Computed values

V3W3Si2 (R32, No. 155); r2SCAN meta-GGA; unscreened plasma energy of the conduction electrons 3.33 eV; lowest plasmon frequency 22.16 eV; solar absorptance of an opaque sample 40 %; daylight transmission at 10 nm thickness 13 %; width of the energy range where the principal components of Re ε differ in sign 0.00 eV; interband ε_2 averaged over 800–2500 nm 46